* CuScO2 (space group P-6m2): MACE-MPA-0 (machine-learned potential) unit cell volume (4 atoms) 49.68 Å³
* ordered Zr0.5Ti0.5Cl4 (space group P2, monoclinic): r2SCAN+D3(BJ) unit cell volume 259.0 Å³, number of atoms in the cell 10
* AlCuCoIr (space group F-43m, cubic): GGA-PBEsol unit cell volume 195.8 Å³, number of formula units Z 4
* SnNi (space group Pnma, orthorhombic): r2SCAN+rVV10 unit cell volume (Z = 4) 131.6 Å³
* Tl4ICl3 (space group Cm): rVV10 unit cell volume (16 atoms) 529.9 Å³, volume per atom 33.12 Å³
* Ga4Zn5Ca2Sr (space group C2, monoclinic): PET-OMat-S (machine-learned potential) cell volume V 485.3 Å³, number of atoms in the cell 24, volume per atom 20.22 Å³
* B2 SiCo: GGA-PBE unit cell volume 21.58 Å³, number of formula units Z 1, volume per atom 10.79 Å³
* CuInLa2Si2 (space group P-6m2, hexagonal): HSE unit-cell volume 141.5 Å³, number of formula units Z 1
* dwornikite (NiSO4·H2O): PBE+U cell volume 364.0 Å³, number of atoms in the cell 36
* BaSbS3 (space group P21/c, monoclinic): r2SCAN+rVV10 cell volume 551.2 Å³, number of atoms in the cell 20, volume per atom 27.56 Å³
* Sb2Se (space group C2/m, monoclinic): r2SCAN+rVV10 unit cell volume 343.6 Å³, number of atoms in the cell 12, volume per atom 28.63 Å³
* GaTi2N (space group P63/mmc, hexagonal): r2SCAN+D3(BJ) unit cell volume 101.4 Å³, number of atoms in the cell 8
* tetragonal TiBaO3 (space group P4mm, tetragonal): GGA-PBE volume of the unit cell (5 atoms) 67.21 Å³
* GaHgSbTe (space group R3m, rhombohedral): r2SCAN+rVV10 unit-cell volume (hexagonal axes) 376.1 Å³, number of formula units Z 3
* Sn2P2S6 (space group C2/c, monoclinic): r2SCAN+rVV10 conventional cell volume 995.6 Å³, number of formula units Z 4
* Al8Fe3 (space group C2/c, monoclinic): r²SCAN volume of the conventional unit cell 596.2 Å³, number of atoms in the cell 44, volume per atom 13.55 Å³